Calculations on trigonal Nb2VN3 in P-3m1 with DFT-r2SCAN yield a decomposition energy ΔE_d (compound minus competing phases) of 45 meV per atom and a DOS at the Fermi level of 0.29 per eV per atom.